At the r²SCAN+rVV10 level, Bi₂O₃–Ta₂O₅–ZrO₂ glass (31.5 mol% Bi₂O₃, 29.8 mol% Ta₂O₅, 38.7 mol% ZrO₂) (remark: a learned potential made the glass; this method failed its lab check; its conductivities tend to be low) shows a 100 K thermal conductivity by the Allen-Feldman (AF) method of 0.330 W/m·K, a 150 K thermal conductivity by the Allen-Feldman (AF) method of 0.453 W/m·K, a 200 K thermal conductivity by the Allen-Feldman (AF) method of 0.546 W/m·K, a 250 K thermal conductivity by the Allen-Feldman (AF) method of 0.612 W/m·K, a 400 K thermal conductivity by the Allen-Feldman (AF) method of 0.719 W/m·K and a 500 K thermal conductivity by the Allen-Feldman (AF) method of 0.753 W/m·K.

According to HSE06+D3, orthorhombic CdBeTe2 (space group No. 33) has a volume of 26.6 A^3/atom.

According to r²SCAN+SOC, HfCu4ZnAl2 (space group P4/mmm) has a volume of 13.8 A^3/atom.

At the r2SCAN meta-GGA level, monoclinic lead(II) arsenate (Pb3(AsO4)2) (space group No. 14) shows an average atomic basin volume of lead from Bader analysis of 21.7 Å3, an average atomic basin volume of arsenic from Bader analysis of 7.8 Å3 and an average atomic basin volume of oxygen from Bader analysis of 14.9 Å3.

At the r2SCAN meta-GGA level, monoclinic SrMg2Al2N4 (space group No. 8) shows a bulk elastic modulus of 138 GPa.

At the r²SCAN shifted to the HSE06 gap level, hexagonal Sr6GaN5 (space group No. 193) shows a long-wavelength limit of the optical refractive index n∞ of 2.28, an optical dielectric constant of 5.18, an optical constant n at 589 nm of 2.56, a zero-frequency electronic birefringence Δn(0) of 0.119, a birefringence value (Δn) at λ = 589 nm of 0.135 and a threshold energy for direct absorption of 1 per micrometer of 1.78 eV.

According to r²SCAN with HSE06 band edges, a Se(i) center in tetragonal Ga2GeSe (space group No. 122) has a (2+/0) thermodynamic transition level above the valence band edge of 0.20 eV and a (2+/0) thermodynamic transition level below the conduction band edge of 1.00 eV.

According to r2SCAN meta-GGA, monoclinic FeRhAs4 (space group No. 10) has a nearest-neighbour Fe–As distance of 2.34 Å and a nearest-neighbour Rh–As distance of 2.47 Å.

At the r2SCAN meta-GGA level, trigonal lanthanum borogermanate (LaGeBO5) (space group No. 144) shows a coefficient of thermal expansion (CTE) in the a direction at room temperature of 1.3 ppm/°C, a b-axis CTE at room temperature of 1.3 ppm/°C and a c-axis CTE at room temperature of 10.2 ppm/°C.

According to r2SCAN meta-GGA, orthorhombic YPd5Sn2 (space group No. 71) has a Sn 5p orbital occupancy per atom of 2.5 and an EF-referenced center of mass of the occupied Sn 5p partial DOS of -3.43 eV.

According to GW (G₀W₀@r²SCAN), NiMoF6 (space group R-3) has a calculated VBM–CBM gap of 2.70 eV.

At the r2SCAN meta-GGA level, the Hf(Al)–Mg(Al) complex in 2H-aluminum nitride shows a minimum energy found with respect to the nearest pair for charge 0 and defect–defect distance 4.37 Å of 0.19 eV.

According to r²SCAN with spin–orbit coupling, rhombohedral BiCu3Se3 (space group No. 148) has a hole-band spin splitting of 0.00 meV, a coefficient α of the SOC-induced valence-band spin splitting of 0.00 eV Å, a conduction band spin-splitting energy of 0.00 meV and a conduction-band spin-splitting coefficient α of 0.00 eV Å.

At the DFT (PBEsol) level, cubic TaPtAl (space group No. 216) shows a lowest ω_opt(Γ) (< 0 if imaginary) of 182.8 cm^-1 and a birefringence (ne − no) of 0.000.

At the r²SCAN+rVV10 level, melt-quenched amorphous AlHfSiOxNy (Al:Hf:Si = 58:27:15, O:N = 50:50) (remark: a learned potential made the glass) shows an electronic contribution to the dielectric constant of 4.18 and a static dielectric constant ε0 of 13.6.

According to r2SCAN meta-GGA, hexagonal Hf6IrIn2 (space group No. 189) (remark: metallic, and in good metals electrons carry most of the heat) has a B/G of 2.22, a longitudinal wave speed cL of 3.91 km s⁻¹, a shear wave velocity of 2.07 km s⁻¹, an average sound speed v_avg of 2.32 km s⁻¹, a Debye characteristic temperature of 249 K and a theoretical minimum κL of 0.58 W/m·K.